compound; symmetry; theory; (ρλ)_max (worst transport axis) [×10⁻¹⁶ Ω m²]
Au2Pd3Zr2; C2/m, monoclinic; r²SCAN; 29.6